Computed values

V3Rh5 in #38; HSE (remark: doubtful: the average over energy may be far from the value at the Fermi level itself, and can even change the other way); DOS within ~0.2 eV of E_F 0.641 states/eV per atom